Simulation summary

r2SCAN+rVV10 run on Pr6CoBr10 in P-1 finished: elastic tensor component C44 = 6.8 GPa, elastic tensor component C55 = 9.0 GPa, elastic tensor component C66 = 9.8 GPa, elastic tensor component C14 = 0.2 GPa, elastic tensor component C15 = -0.8 GPa, elastic tensor component C16 = 2.0 GPa
r2SCAN+rVV10 run on amorphous Sb58Te42 (remark: a learned potential made the glass; its conductivities tend to be high) finished: amorphous limit of thermal conductivity (Cahill–Pohl) at room temperature = 0.25 W/(m·K), Cahill-Pohl minimum thermal conductivity at high temperature = 0.26 W/(m·K), longitudinal sound velocity = 2.32 km/s, vT = 1.27 km/s
r2SCAN+U run on Ni2PdO4 in Cmmm finished: mean Ni Bader volume = 8.9 Å³, mean Pd Bader volume = 10.3 Å³, mean O Bader volume = 11.6 Å³
r2SCAN run on VAgZn2 in P4/mmm, lattice fixed to that of VAgAl2 finished: ⟨dNN⟩ = 2.727 Å, Zn-site bond length averaged over the 12 nearest neighbours = 2.778 Å
r2SCAN run on Rb3ReF8 in P63mc finished: Re local moment = 0.97 Bohr magnetons
PET-MAD-S 1.6+D3(BJ) (machine-learned potential) run on aluminum monotelluride in R3m, at 8 gigapascals finished: atomic volume = 26.0 Å3/atom
r2SCAN+U run on Ca2CrRhO6 in P21/c finished: Ca 3d projected DOS at the Fermi level (states/eV per Ca atom) = 0.039, Cr 3d projected DOS at the Fermi level (states/eV per Cr atom) = 0.56, Rh 4d projected DOS at the Fermi level (states/eV per Rh atom) = 1.37, O 2p projected DOS at the Fermi level (states/eV per O atom) = 0.28
PET-OMAD-S (machine-learned potential) run on SrLaLiSTe2 in Cmcm finished: compression modulus = 40 GPa
r2SCAN run on PtAg3Au12 in P4/mmm finished: 5d-projected electron count per Pt site in the occupied bands = 9.3, occupied Pt 5d band center relative to the Fermi level = -2.36 eV, 4d-projected electron count per Ag site in the occupied bands = 9.9, occupied Ag 4d band center relative to the Fermi level = -4.56 eV, 5d-projected electron count per Au site in the occupied bands = 9.8, occupied Au 5d band center relative to the Fermi level = -4.27 eV
r2SCAN+D3(BJ) run on C10H6As4O4 in Fmmm, +2.4% biaxial (001) strain at constant perpendicular cell length finished: N(E) within ~0.4 eV of EF = 0.049 states/eV per atom
r2SCAN+rVV10 run on monoclinic SrSiO3(10-1) deposited on cubic ZrO2(111) finished: ideal work of separation = 0.91 J/m2, closest atomic contact across the interface = 2.11 Å, interface dipole Δ = -1.04 eV
r2SCAN run on Ti2CuGa2 in P4/mbm finished: mean Bader effective charge QB of Ti = 1.26 e, mean Bader effective charge QB of Cu = -0.66 e, mean Bader effective charge QB of Ga = -0.93 e
r2SCAN run on HZO in I41md (remark: signs depend on the cell's orientation) finished: linear EO (Pockels) coefficient r13 = 0.03 pm/V, linear EO (Pockels) coefficient r51 = 0.01 pm/V, linear EO (Pockels) coefficient r33 = -0.01 pm/V
PET-OMAD-S (machine-learned potential) run on MgTiN2 in R-3m, biaxially strained by +3% in the (0001) plane finished: atomic volume = 10.2 Å3/atom
r2SCAN run on Sc3Ni2Ga in P4/mmm finished: unscreened Drude ħω_p = 4.93 eV, minimum unscreened ħω_p over polarizations = 4.00 eV, lowest plasmon frequency = 13.73 eV, total solar absorptance of an opaque surface = 46 %, visible transmittance T_vis at a film thickness of 10 nm = 34 %, hyperbolic bandwidth = 0.00 eV
r2SCAN run on rhombohedral antimony in R-3m finished: cell parameter a = 4.340 Å, unit-cell edge length c = 11.62 Å, density ρ = 6.399 g/cm3, ⟨dNN⟩ = 2.922 Å, minimum first-shell distance around Sb = 2.922 Å, maximum first-shell bond length around antimony = 2.922 Å; vs measured: a = 4.307, c = 11.273 Å (rhombohedral, hexagonal axes), density = 6691 kg/m³ (293 K)